Compound  Space group  System  Functional  Remark  Result
AgAc2S  Cmcm, #63  (1 0 1) facet  r2SCAN+rVV10  -  surface energy 0.83 J/m²
Zn2Ca3Si4  C2/m, #12  -  r²SCAN  metallic, and in good metals electrons carry most of the heat  bulk over shear modulus 1.32; longitudinal sound speed 6.37 km/s; transverse sound speed 3.91 km/s; mean sound speed 4.32 km/s; Debye temperature 467 K; minimum lattice thermal conductivity 1.0 W/(m K)